DFT results

Compound; Symmetry; Case; Method; Remark; Result; experiment
LiGaP2S6; R3; -; r²SCAN; -; cell volume per atom 21 Å3/atom; -
BiLa2CaO6; #146; -; r²SCAN; -; net magnetic moment μ 0.0 μB/atom; -
SnAgLi2; #225; -; r²SCAN; -; "occupation n_4d per Ag atom 9.9; barycentre of the filled part of the Ag 4d band referenced to the Fermi energy -4.88 eV; occupation n_5s per Sn atom 1.6; barycentre of the filled part of the Sn 5s band referenced to the Fermi energy -7.31 eV; occupation n_5p per Sn atom 3.6; barycentre of the filled part of the Sn 5p band referenced to the Fermi energy -2.19 eV"; -
Co2VScSb2; #31; -; r²SCAN; -; max. polar LO freq. 336 cm-1; -
GaCo2Mn4Si; #115; +2.4% biaxial strain in the (001) plane; GGA-PBEsol; doubtful; strain perpendicular to the (001) plane -2.500 %; -
ordered ZrSn0.5Si0.5Te; #115; -; r²SCAN; -; "small-sphere absorption in water over the 400–700 nm range 10 μm²/μm³; small-sphere absorption in water over the 700–1350 nm range 3.9 μm²/μm³"; -
CuNiO2; C2/m; -; r²SCAN+U; -; "shear modulus G 69.9 GPa; Young's modulus of elasticity 185 GPa; Poisson's ratio σ 0.33; theoretical density 6.65 g cm⁻³; inverse volume compressibility 161 GPa; A_U 1.9"; -
cubic GeTe(110) grown on cubic Y2O3(110); -; -; r²SCAN+rVV10; -; "interfacial work of separation 0.78 J m-2; shortest interatomic distance across the interface 1.85 angstrom; potential step due to the interface dipole 1.62 eV"; -
SnInAg2Sr; #44; -; r²SCAN; -; "average partial charge on strontium by Bader partitioning 1.42 e; average partial charge on silver by Bader partitioning -0.47 e; average partial charge on indium by Bader partitioning 0.06 e; average partial charge on tin by Bader partitioning -0.55 e"; -
IrLi2; #191; -; r²SCAN+rVV10; -; "spin polarization P of the electric current (P < 0 for minority spin) 0.00 %; √⟨v_F²⟩ 10.88 10⁵ m/s; smallest unscreened plasma frequency for any polarisation direction 2.94 eV; ρ_0λ 12.1 10⁻¹⁶ Ω m²; ρλ along the best axis 4.8 10⁻¹⁶ Ω m²; ρ × λ (worst-case axis) 51.4 10⁻¹⁶ Ω m²"; -
calcium peroxide; #33; -; HSE; -; "high-frequency dielectric constant 3.00; index of refraction (n) 1.73; refractive index anisotropy (Δn) 0.065; optical reflectivity at photon energies below E_g 0.072; electronic polarizability 3.55 Å³ per formula unit"; CaO2 (tetragonal, I4/mmm): refractive index = 1.895 (at 589 nm)
ordered GeS0.2Se0.4Te0.4; #160; +1% biaxial strain in the (0001) plane; GGA-PBEsol; -; lowest optical phonon frequency at Γ (imaginary shown as negative) 28.68 cm-1; -
VN3S2Cl2; #2; -; r²SCAN+rVV10; -; VB1–VB2 splitting 0.36 eV; -
a-ZnMgGaAlOx (Zn:Mg:Ga:Al = 57:20:14:9); -; -; r²SCAN+rVV10; "a learned potential made the glass; this method failed its lab check; its conductivities tend to be low"; "AF thermal conductivity at 300 K 0.835 W/m·K; thermal diffusivity at 300 K 0.314 mm²/s"; -
TaBa2O4; #139; -; HSE; -; lowest optical phonon frequency at Γ (imaginary shown as negative) 93.12 cm-1; -
IrCoFeNb; #47; -; r²SCAN; -; density of electronic states at ε_F 0.64 per eV per atom; -